Computed values

We ran DFT (r2SCAN) on rubidium potassium aluminum oxide (Rb2KAlO3) (space group C2/m) and found that its volume of the unit cell is 523.9 Å³ and its number of atoms in the cell is 28. We ran vdW-DF3-opt1 on TaMo2N (space group C2/m) and found that its unit cell volume is 107.0 Å³, its number of atoms in the cell is 8 and its volume per atom is 13.38 Å³. We ran r2SCAN-L on ordered Ga0.5Al0.5N (space group R-3m) and found that its unit cell volume (hexagonal axes, 12 atoms) is 106.2 Å³. We ran DFT (PBEsol) on indium gallium phosphide (InGa5P6) (space group R3) and found that its volume of the conventional unit cell (hexagonal axes, 36 atoms) is 752.6 Å³. We ran DFT (r2SCAN) on vanadium copper nickel phosphide (V18Cu2NiP3) (space group P3) and found that its unit-cell volume (24 atoms) is 299.1 Å³ and its volume per atom is 12.46 Å³. When lithium nitride (LiN2) (space group P6_3/mmc) is calculated with DFT (r2SCAN), the unit cell volume is 58.02 Å³ and the number of atoms in the cell is 6. We ran DFT (PBE) on CaCuP2O7 (space group P21/c) and found that its volume of the unit cell is 542.1 Å³ and its number of atoms in the cell is 44. When Na5(CN2)2(N3) (space group I4/mmm) is calculated with DFT (r2SCAN), the unit cell volume is 363.4 Å³ and the number of formula units Z is 2. We ran MACE-MPA-0 (machine-learned potential) on molybdenum rhenium oxide (MoRe2O9) (space group P4/mmm) and found that its cell volume is 166.1 Å³ and its number of atoms in the cell is 12. We ran DFT (r2SCAN) on Zr4CoNi3Ge4 (space group P-43m) and found that its cell volume V is 201.8 Å³ and its number of atoms in the cell is 12. When gallium aluminum arsenide (Ga2AlAs3) (space group P3m1) is calculated with DFT (PBE), the conventional cell volume (Z = 1) is 143.1 Å³. When SrFeTeO6 (space group C2) is calculated with r2SCAN+U, the cell volume V (Z = 2) is 247.1 Å³. When rhodium oxide (Rh4O3) (space group I4_1/amd) is calculated with DFT (r2SCAN), the volume of the conventional unit cell (28 atoms) is 349.2 Å³. We ran PET-MAD-S 1.6 (machine-learned potential) on wurtzite AlAs and found that its unit cell volume (Z = 2) is 91.81 Å³ and its volume per atom is 22.95 Å³. When ordered Cs0.5Rb0.5Br2 (space group C2/m) is calculated with PET-OMat-S+D3(BJ) (machine-learned potential), the unit-cell volume is 1048 Å³ and the number of atoms in the cell is 24. When Cs2Y2S3O (space group Pm) is calculated with MACE-MPA-0 (machine-learned potential), the unit cell volume is 218.4 Å³ and the number of atoms in the cell is 8. When ordered Ge0.25Si0.75 (space group I-42d) is calculated with DFT (PBEsol), the volume of the conventional unit cell (16 atoms) is 330.2 Å³. We ran MACE-MPA-0 (machine-learned potential) on SiO2 (space group C222_1) and found that its unit-cell volume is 379.3 Å³, its number of formula units Z is 8 and its volume per atom is 15.80 Å³. When Sr2TiSnO6 (space group Pmm2) is calculated with DFT (PBE), the unit-cell volume (10 atoms) is 131.2 Å³. We ran hybrid DFT (HSE06) on BaTeO3 (space group P21/m) and found that its conventional cell volume is 188.8 Å³ and its number of formula units Z is 2. When zinc magnesium sulfide (ZnMg2S3) (space group P3m1) is calculated with DFT (r2SCAN), the unit cell volume is 129.3 Å³ and the number of atoms in the cell is 6. We ran rev-vdW-DF2 on PdCl2 (space group C2/m) and found that its unit cell volume (6 atoms) is 139.1 Å³ and its volume per atom is 23.18 Å³. When lutetium manganese titanium oxide (Lu2MnTiO6) (space group P2_1/c) is calculated with r2SCAN+U, the cell volume V is 228.2 Å³ and the number of formula units Z is 2. We ran DFT (r2SCAN) on titanium vanadium ruthenium silicide (Ti2VRu4Si) (space group P4/mmm) and found that its cell volume V is 108.6 Å³, its number of atoms in the cell is 8 and its volume per atom is 13.57 Å³. We ran SevenNet-0 (machine-learned potential) on ordered Hf0.5Zr0.25Ti0.25Si (space group Pm) and found that its unit cell volume (8 atoms) is 134.7 Å³. We ran PET-MAD-S 1.6 (machine-learned potential) on In3P2As (space group P-3m1) and found that its conventional cell volume (Z = 1) is 128.8 Å³. When CuHS (space group P2_12_12_1) is calculated with DFT (PBE), the unit cell volume (12 atoms) is 192.2 Å³. We ran DFT (PBEsol) on BeCdSSe (space group Pmc21) and found that its conventional cell volume is 162.5 Å³ and its number of formula units Z is 2. We ran hybrid DFT (HSE06) on ordered Ga0.75Al0.25N (space group I-42m) and found that its cell volume is 177.9 Å³ and its number of atoms in the cell is 16. When Na2CdGeSe3S (space group Cm) is calculated with DFT (PBEsol), the volume of the conventional unit cell is 366.9 Å³ and the number of formula units Z is 2. When Sc2Ge2O7 (space group P4_32_12) is calculated with MACE-MPA-0 (machine-learned potential), the cell volume V is 523.7 Å³ and the number of formula units Z is 4. We ran DFT (r2SCAN) on the Ba-Sr-In compound Ba2SrIn (space group I-4) and found that its conventional cell volume (Z = 8) is 1559 Å³ and its volume per atom is 48.71 Å³.